Computed values

r2SCAN meta-GGA gives In3B5P6As2 (R3m, No. 160) a theoretical bandgap of 0.00 eV.
HSE06 hybrid DFT predicts that In2NbBr4Cl2 (C2/m, No. 12) has a theoretical bandgap of 1.23 eV.
rVV10 gives ZrGe2N4 (R3m, No. 160) a theoretical bandgap of 0.88 eV.
HSE06 hybrid DFT gives Th4Cm3O14 (C2/m) a theoretical bandgap of 1.37 eV.
r2SCAN meta-GGA predicts that Pb5Sn2S7 (Immm, No. 71) (lattice parameters set to Pb5Sn2Se7 values) has a theoretical bandgap of 0.56 eV.
DD-RSH-CAM predicts that Sr2CaS3 (P-3m1, No. 164) has a theoretical bandgap of 4.04 eV.
r2SCAN meta-GGA gives Li3SrCuN2 (Imma, No. 74) a theoretical bandgap of 0.32 eV.
SCAN gives Nb2PtAl3 (P63/mmc, No. 194) a theoretical bandgap of 0.00 eV.
HSE06 hybrid DFT predicts that Rb2LiRhF6 (Fm-3m, No. 225) has a theoretical bandgap of 4.39 eV.
HSE06 hybrid DFT gives CoAl3 (P4/mmm, No. 123) a theoretical bandgap of 0.00 eV.
HSE06 hybrid DFT predicts that CaNi2Ga (R-3m) has a theoretical bandgap of 0.00 eV.
HSE06 hybrid DFT gives NaCa2PaSe4 (P2/m, No. 10) a theoretical bandgap of 0.00 eV.